Ag₂SnF₈ in C2/m; r2SCAN meta-GGA; B0: 46 GPa
K2Ge2TaNbO10 in Pna21; r2SCAN meta-GGA; B0: 67 GPa
Zn3Se2Te in Imm2; GGA-PBEsol; B0: 59 GPa
LaRhGa₄Si₂ in P4/mmm, keeping the LaRhAl₄Si₂ lattice; PET-MAD-S 1.6 (machine-learned potential); B0: 92 GPa
C16 Zr2Ni in I4/mcm; rev-vdW-DF2; B0: 126 GPa [experimental value: bulk modulus = 119 GPa (CuAl2 type (C16), extrapolated to 0 K)]
SbS₈Cl₃ in P1̄; r2SCAN+rVV10; B0: 11 GPa
Na₂Ti₃N₄ in P3̄m1; r2SCAN meta-GGA; B0: 103 GPa
Pt₃Mn₄ in R3; PET-OMat-S (machine-learned potential) (remark: not the ground state); B0: 247 GPa
La₂CuN₂F₂ in I4/mmm; r2SCAN meta-GGA; B0: 127 GPa
Co₂ZrSi₂ in I4/mmm; GGA-PBEsol; B0: 201 GPa
TiPt₇Ge₂ in I4/mmm; r2SCAN meta-GGA; B0: 215 GPa
LaPt₃ in R3̄m; r2SCAN meta-GGA; B0: 171 GPa
Rh₃CuZn₄ in I4/mmm; r2SCAN meta-GGA; B0: 179 GPa
CuBe₄O₅ in P4₂/mmc; r2SCAN+U; B0: 213 GPa
BaSrCu3O5 in C2/m, C2/m order with 100% unlike pairs; SevenNet-l3i5 (machine-learned potential); B0: 92 GPa
Hf₄SiN₃ in P6₃/mmc; r2SCAN meta-GGA; B0: 224 GPa
ordered Hg₀.₇₅Zn₀.₂₅Se₀.₇₅Te₀.₂₅ in Pmm2; r2SCAN meta-GGA; B0: 50 GPa
PdBe3Al2 in P63/mmc; GGA-PBEsol; B0: 134 GPa
PuNi3-type ThFe₃; r2SCAN meta-GGA; B0: 108 GPa